Calculated properties

With DFT-r2SCAN, we obtain for In₂ZnCo₂Ti₅ in P4/mbm a total magnetic moment per atom of 0.0 Bohr magnetons per atom.
Calculations on Pt₃Pd₃Ni₂ in Immm with DFT-r2SCAN yield a total magnetic moment per atom of 0.5 Bohr magnetons per atom.
Calculations on CoFeMgP₂ in I4̄m2 with DFT-r2SCAN yield a total magnetic moment per atom of 0.0 Bohr magnetons per atom.
Calculations on GaVHf in P4/nmm with DFT-r2SCAN yield a total magnetic moment per atom of 0.0 Bohr magnetons per atom.
With DFT-r2SCAN, we obtain for La7Fe4C9 in C2/m a total magnetic moment per atom of 0.0 Bohr magnetons per atom.
With DFT-r2SCAN, we obtain for CrAgGeS₃ in Cmcm a total magnetic moment per atom of 0.0 Bohr magnetons per atom.
With DFT-r2SCAN, we obtain for Al₃Tb₂Ge₄ in Cmce (remark: 4f moments left out) a total magnetic moment per atom of 0.0 Bohr magnetons per atom.
Calculations on Ir₂Si₃ in Pca2₁ with DFT-r2SCAN yield a total magnetic moment per atom of 0.0 Bohr magnetons per atom.
Calculations on Co₆RuFe₂La₃ in C2/m with HSE12 yield a total magnetic moment per atom of 1.3 Bohr magnetons per atom.
With DFT-HSE06, we obtain for Mn₂Li₁₄O₉ in P3̄ ((0001) plane strained biaxially by +3%, remaining dimensions unchanged) a total magnetic moment per atom of 0.4 Bohr magnetons per atom.
With DFT-r2SCAN, we obtain for Co₂CeP₂ in I4/mmm a total magnetic moment per atom of 0.0 Bohr magnetons per atom.
Calculations on CuVO₇Se₂ in P2₁/c with r2SCAN+rVV10 yield a total magnetic moment per atom of 0.0 Bohr magnetons per atom.
Calculations on CdAg₇ in Fm3̄m with DFT-r2SCAN yield a total magnetic moment per atom of 0.0 Bohr magnetons per atom.
Calculations on AgPtCa₆Sr₂ in Fm3̄m with DFT-r2SCAN yield a total magnetic moment per atom of 0.0 Bohr magnetons per atom.
Calculations on FeGa(BO3)2 in R-3 with r2SCAN+U yield a total magnetic moment per atom of 0.0 Bohr magnetons per atom.
Calculations on Ga₂La₅Sb in I4/mcm with DFT-r2SCAN yield a total magnetic moment per atom of 0.0 Bohr magnetons per atom.